Calculated properties

With HSE06 hybrid DFT, we obtain for Na₄CaCd₃Zr₂O₁₀ (space group C2/m) a net magnetization of 0.0 μ_B/atom.
With r2SCAN meta-GGA, we obtain for MgSc2NbN4 (space group P2/m) a PDOS(EF) of scandium 3d orbitals per eV per atom of Sc of 0.17, a PDOS(EF) of niobium 4d orbitals per eV per atom of Nb of 0.57 and a PDOS(EF) of nitrogen 2p orbitals per eV per atom of N of 0.071.
With r2SCAN meta-GGA, we obtain for dilute-limit In incorporation in La₂Zn₆Ge₃ (space group P6̄2m) (remark: it replaces Ge; with a chemical potential of -0.32 eV for the replaced atom) a dissolution energy from the elemental solute of 0.43 eV.
Calculations on V₄C₂SbAs (space group P6̄m2) with r2SCAN with spin–orbit coupling yield an anisotropy constant K of 0.33 MJ/m³ and a magnetocrystalline energy of 0.11 meV per magnetic atom.